When GeRbSbTe$_3$ in P2$_1$/m, no. 11 is calculated with r2SCAN+rVV10, the average Bader volume of Rb is 29.2 Å^3, the average Bader volume of Ge is 21.9 Å^3, the average Bader volume of Sb is 24.1 Å^3 and the average Bader volume of Te is 44.5 Å^3.